K2Na2Sm4Ta2O13 (C2/c); DFT (r2SCAN); electrons per atom (filled shells, O 2p): 5.0; band centre from the valence band top (filled shells, O 2p): -1.75 eV
La2IrPd3Sn4 (P-4m2); DFT (r2SCAN); states at the Fermi level per eV per atom of its element (La 5d): 0.79; states at the Fermi level per eV per atom of its element (La 4f): 0.091; states at the Fermi level per eV per atom of its element (Ir 5d): 0.80; states at the Fermi level per eV per atom of its element (Pd 4d): 0.24; states at the Fermi level per eV per atom of its element (Sn 5s): 0.045; states at the Fermi level per eV per atom of its element (Sn 5p): 0.39
Ca5Sn2As6 (Pbam), antimony atom occupying a tin lattice site; hybrid DFT (HSE06); transition level above valence band (+1/0): 0.63 eV; transition level below conduction band (+1/0): 0.17 eV
Rb4MnF6 (R-3c); r2SCAN+U; site moments (Mn): 4.28 μB; site moments (F): 0.03 μB
UO2(O2)·4H2O (C2/c); DFT (r2SCAN); r2SCAN gap without the coupling: 2.54 eV
Ba2LaCu2NbO8 (I4/mcm); DFT (r2SCAN); elastic constant (C11): 280 GPa; elastic constant (C12): 79.9 GPa; elastic constant (C13): 85.0 GPa; elastic constant (C33): 170 GPa; elastic constant (C44): 63.0 GPa; elastic constant (C66): 94.1 GPa
CsAcTa2O7 (P4/mmm); DFT (r2SCAN); mean electron effective mass: 0.57 m_e
Ba2CaPt4In3 (P-4m2); DFT (r2SCAN); states at Fermi level with spin-orbit coupling: 0.56 per eV per atom